Simulation summary

- ZnH2P2O7 (C2/c, no. 15): r2SCAN DOS effective mass md* of the conduction band 0.47 m0, effective density of states for electrons at T = 300 K 8e+18 cm^-3, energy difference between the first and second conduction bands 1.92 eV, mh* 6.8 m0, hole DOS mass mdh 12 m0, 300 K effective density of valence-band states NV 1e+21 cm^-3
- K2TlInCl4 (P2/m, no. 10): r2SCAN+rVV10 DOS effective mass md* of the conduction band 0.50 m0, effective density of states for electrons at T = 300 K 8.9e+18 cm^-3, energy difference between the first and second conduction bands 0.26 eV, mh* 6.7 m0, hole DOS mass mdh 9.2 m0, 300 K effective density of valence-band states NV 7e+20 cm^-3
- RbPbPmCl6 (P-31c, no. 163): r2SCAN+rVV10 DOS effective mass md* of the conduction band 13 m0, effective density of states for electrons at T = 300 K 1.2e+21 cm^-3, energy difference between the first and second conduction bands 0.00 eV, mh* 14 m0, hole DOS mass mdh 19 m0, 300 K effective density of valence-band states NV 2e+21 cm^-3
- Tl3YU2Se6 (C2/m, no. 12): r2SCAN+rVV10 DOS effective mass md* of the conduction band 2.8 m0, effective density of states for electrons at T = 300 K 1.2e+20 cm^-3, spacing of the two lowest conduction bands in the spin channel of the CBM 0.00 eV, mh* 15 m0, hole DOS mass mdh 9.0 m0, 300 K effective density of valence-band states NV 6.7e+20 cm^-3